Computed values

[r²SCAN+U] Ag6V2F9 (C2/c): energy of formation = -1.92 eV per atom
[SevenNet-l3i5 (machine-learned potential)] W3Ta2 (R-3m): energy of formation = -0.15 eV per atom
[r²SCAN+D3(BJ)] SnGeSe2S2 (P2/m) (remark: doubtful: it includes the strain energy of another functional's geometry): energy of formation = -0.37 eV per atom
[r2SCAN meta-GGA] CeGaSbO6 (P312): energy of formation = -2.39 eV per atom